Computed values

compound	symmetry	functional	bulk modulus of elasticity [GPa]
RbRuF6	R-3m, #166	r2SCAN meta-GGA	19